| compound | symmetry | functional | remark | total spin moment per formula unit [μB] |
|---|---|---|---|---|
| Cr2Tl4F2ICl5 | C2/m, no. 12 | DFT-r2SCAN | another spin order may be lower | 7.98 |
| Cs20As4PoS15F8 | Cm, no. 8 | HSEsol | - | 0.00 |
| Fe11CrLa | Imm2, no. 44 | DFT-r2SCAN | - | 24.72 |
| V5Ge3 | I4/mcm, no. 140 | B3LYP | in its own antiferromagnetic order | 0.00 |